First-principles data

| Crystal | Symmetry | Case | Method | Remark | Result |
|---|---|---|---|---|---|
| SrZnO2 | Pnma | at 8 GPa | rigid-ion Morse (force field) | - | lowest ω$_{opt}$(Γ) (< 0 if imaginary) 35.21 cm^-1 |
| Ta$_2$Ti$_2$CN | Imm2, no. 44 | - | PBEsol | - | lowest ω$_{opt}$(Γ) (< 0 if imaginary) 139.6 cm^-1; λ 0.460; electron mean free path λ (300 K) 3.690 nm |
| InAsO$_4$ | I4$_1$/a, no. 88 | - | HSE06 | - | lowest ω$_{opt}$(Γ) (< 0 if imaginary) 110.7 cm^-1 |
| La$_3$Al$_2$ | Immm, no. 71 | - | PET-OMat-S (machine-learned potential) | - | lowest ω$_{opt}$(Γ) (< 0 if imaginary) 45.26 cm^-1 |
| Sr$_2$CaPbTe$_4$ | P2/m, no. 10 | uniaxially strained by +1.5% along [001], zero transverse strain | PBEsol | - | lowest ω$_{opt}$(Γ) (< 0 if imaginary) 39.90 cm^-1; direction-averaged optical dielectric constant 8.103; polarization-averaged long-wavelength refractive index 2.847 |
| TiCrSi3C5 | P3m1 | - | SevenNet-0 (machine-learned potential) | - | lowest ω$_{opt}$(Γ) (< 0 if imaginary) 77.91 cm^-1 |
| YScIn$_2$N$_4$ | P4mm, no. 99 | - | AM05 | - | lowest ω$_{opt}$(Γ) (< 0 if imaginary) 85.68 cm^-1 |
| TaPt3 | P4/mmm | - | optB88-vdW | - | lowest ω$_{opt}$(Γ) (< 0 if imaginary) 72.79 cm^-1 |
| AlC$_2$ | P6/mmm, no. 191 | with the lattice vectors of AlB$_2$ | LDA | - | lowest ω$_{opt}$(Γ) (< 0 if imaginary) -1091 cm^-1 |
| ZrVNbN3 | P3m1 | on the lattice of ZrTiNbN3 | MACE-MPA-0 (machine-learned potential) | - | lowest ω$_{opt}$(Γ) (< 0 if imaginary) 84.55 cm^-1 |
| CaMgAsCl | R-3m, no. 166 | - | LDA | doubtful: it relaxed to a cell whose proportions differ from the given one's by over 8% | lowest ω$_{opt}$(Γ) (< 0 if imaginary) 87.44 cm^-1 |
| Au$_4$CuSn$_3$ | Pmm2, no. 25 | - | PBEsol | - | lowest ω$_{opt}$(Γ) (< 0 if imaginary) 18.90 cm^-1 |
| Ge5SSeTe3 | Cm | +2% biaxial strain in the (001) plane | PET-OMAD-S (machine-learned potential) | - | lowest ω$_{opt}$(Γ) (< 0 if imaginary) 39.85 cm^-1 |
| Pt$_8$Cu | I4/mmm, no. 139 | - | GFN1-xTB (tight binding) | - | lowest ω$_{opt}$(Γ) (< 0 if imaginary) 68.34 cm^-1 |
| CdCo2P2 | I4/mmm | - | vdW-DF3-opt1 | - | lowest ω$_{opt}$(Γ) (< 0 if imaginary) 117.3 cm^-1 |
| Mg$_2$SSe | R-3m, no. 166 | - | PET-OMAD-S+D3(BJ) (machine-learned potential) | - | lowest ω$_{opt}$(Γ) (< 0 if imaginary) 144.6 cm^-1; average lattice thermal conductivity at 300 K 7.794 W/m·K; phonon thermal conductivity perpendicular to the c-axis at 300 K 7.360 W/m·K; lattice thermal conductivity parallel to c (300 K) 8.662 W/m·K; average lattice thermal conductivity of the isotopically pure crystal at 300 K 8.078 W/m·K |
| Ti$_5$WZn$_2$ | I4/mmm, no. 139 | - | PBEsol | - | lowest ω$_{opt}$(Γ) (< 0 if imaginary) 79.40 cm^-1 |
| Cd4SSeTe2 | R3m | - | PET-OMat-S (machine-learned potential) | - | lowest ω$_{opt}$(Γ) (< 0 if imaginary) 25.16 cm^-1; average lattice thermal conductivity at 300 K 3.069 W/m·K; phonon thermal conductivity perpendicular to the c-axis at 300 K 3.382 W/m·K; lattice thermal conductivity parallel to c (300 K) 2.442 W/m·K; average lattice thermal conductivity of the isotopically pure crystal at 300 K 3.103 W/m·K |
| Ga$_3$AlBN$_5$ | R3m, no. 160 | - | PET-OMat-S (machine-learned potential) | - | lowest ω$_{opt}$(Γ) (< 0 if imaginary) 91.31 cm^-1 |
| SrCuAgSiSSe$_3$ | P1, no. 1 | - | r2SCAN | - | lowest ω$_{opt}$(Γ) (< 0 if imaginary) 31.19 cm^-1 |
| CsYTeSe | R3m | on the lattice of CsAcTeSe | r2SCAN | - | lowest ω$_{opt}$(Γ) (< 0 if imaginary) 37.51 cm^-1; direction-averaged optical dielectric constant 5.021; polarization-averaged long-wavelength refractive index 2.241; birefringence (n$_e$ − n$_o$) -0.283 |
| BeAg2TiS4 | I-42m | -3% strain along the [100] axis, no transverse cell relaxation | r2SCAN | - | lowest ω$_{opt}$(Γ) (< 0 if imaginary) 44.07 cm^-1 |
| Mg$_2$Pt$_3$As | R-3m, no. 166 | - | HSE06 | - | lowest ω$_{opt}$(Γ) (< 0 if imaginary) -46.89 cm^-1 |
| YGe$_3$ | Cmcm, no. 63 | biaxial ε$_∥$ = +1.6%, (010) plane | r2SCAN | - | lowest ω$_{opt}$(Γ) (< 0 if imaginary) 33.48 cm^-1 |